Simulation summary

HfSnSe4 (space group P-3m1), 2 + 2 superlattice / rVV10 (remark: doubtful) / lattice contribution to the c-axis thermal conductivity at 300 K: 0.728 W m⁻¹ K⁻¹
CsCaAsO₄ (space group P2₁/m) / r2SCAN shifted to the HSE06 gap / refractive index at 589 nm for light polarized along b: 1.66 / 589 nm refractive index for polarization 34° off the c-axis: 1.67 / 589 nm refractive index along an indicatrix axis inclined at 17° to a: 1.69
Ca₈Mn₅Ti₃O₂₄ (space group P4/mmm) / r2SCAN+U / DOS effective mass m_d* of the conduction band: 1.2 m_e / effective DOS N_c (T = 300 K): 3.4e+19 cm⁻³ / CB1–CB2 separation within the CBM spin channel: 0.21 eV / E_CBM(opposite spin) − E_CBM: 0.00 eV / effective mass (holes): 1.6 m_e / valence-band density-of-states effective mass: 2.0 m_e
Ca₂Cu₄Si₃P (space group P4mm), neutral vacancy on the silicon sublattice (V_{Si}) (site 1 of 3), 30-atom supercell / DFT-r2SCAN / average outward displacement of the defect's nearest neighbors: 0.066 angstrom / maximum change in position of a host atom: 0.083 angstrom